[PBE+D3] NiSO4·H2O in C2/c (remark: D3 may have made this false): spin moment at the Ni site = 1.59 Bohr magnetons